DFT results

Q: What does r²SCAN give for monoclinic Zn2C3 (C2/m)?
A: The average nearest-neighbor distance around Zn (CN = 6) is 2.300 Å.

Q: What does r²SCAN give for tetragonal Al3Rh2V (P4/mmm)?
A: The elastic stiffness constant C11 is 284 GPa, the elastic stiffness constant C12 is 109 GPa, the elastic stiffness constant C13 is 134 GPa, the elastic stiffness constant C33 is 219 GPa, the elastic stiffness constant C44 is 132 GPa and the elastic stiffness constant C66 is 98.1 GPa.

Q: What does r2SCAN+rVV10 give for trigonal Bi2Sr2Se5 (P-3m1) (temperature: 300 K)?
A: The median mean free path (MFP) of heat-conducting phonons is 15 nm, the κ-weighted median phonon speed is 1.5 km s⁻¹ and the median lifetime of heat-carrying phonons is 10 ps.

Q: What does r2SCAN+rVV10 give for a-B76N24 (2.393 g/cc) (remark: a learned potential made the glass; this method failed its lab check; its conductivities tend to be low)?
A: The AF thermal conductivity at 600 K is 2.36 W/m·K.

Q: What does r²SCAN give for monoclinic CrScLa2S6 (P21/c) (temperature: 300 K)?
A: The κL along a in a single 100 nm grain is 1.6 W/m·K, the κL along b in a single 100 nm grain is 2.0 W/m·K and the intragrain lattice thermal conductivity along c for a grain size of 100 nm is 2.1 W/m·K.

Task: estimate the rMS-RPBEl result for the (001) surface of Ti2Ta2C3 (C2/m) (5.2 Å film).
Answer: vacuum work function 3.15 eV

Task: estimate the PET-OMat-S (machine-learned potential) result for monoclinic Cu2InSb (P21/m) (remark: without LO-TO splitting).
Answer: top zone-centre optical mode 194 cm^-1

Q: What does r²SCAN give for orthorhombic Nb5Ge (Cmmm)?
A: The plasma frequency is 3.7 eV, the rms Fermi velocity is 0.37 ×10⁶ m/s, the N(EF) for both spins is 0.68 per eV per atom, the λ is 0.56, the transport EPC parameter is 0.55 and the energy below which phonons contribute 50% of the transport coupling constant λtr is 18 meV.